Simulation summary

At the r²SCAN level, orthorhombic Gd$_3$TaO$_7$ (gadolinium tantalum oxide) (space group C222$_1$) shows an average volume per atom of 13.8 A^3/atom.
According to r²SCAN, orthorhombic Mg-Ga compound MgGa (space group Pmma) has a resistivity × MFP, worst axis of 9.41 ×10⁻¹⁶ Ω m².